Computed values

1. AlRhBr₂Cl₄ (space group C2/c), Be_Al defect: derived from HSE06, and from the study of a defect (r²SCAN+rVV10, against HSE06's band edges) depth of the dopant acceptor level from the nearest band edge 1.19 eV